{"compound": "Y2VRu3 intermetallic", "space_group": "P63/mmc, hexagonal", "method": "r²SCAN", "interband ε2 (3 eV)": 19, "interband ε2 (5 eV)": 8.4}
{"compound": "Ti8C2N3", "space_group": "C2/m", "method": "r²SCAN", "interband ε2 (3 eV)": 12, "interband ε2 (5 eV)": 8.2}
{"compound": "terbium diboride", "space_group": "P6/mmm, hexagonal", "method": "r²SCAN", "interband ε2 (3 eV)": 6.6, "interband ε2 (5 eV)": 8.4}
{"compound": "Y6PdZn5", "space_group": "Immm", "method": "r²SCAN", "interband ε2 (0.5 eV)": 59, "interband ε2 (0.75 eV)": 33, "interband ε2 (1 eV)": 23, "interband ε2 (1.25 eV)": 17, "interband ε2 (1.5 eV)": 16, "interband ε2 (2 eV)": 14}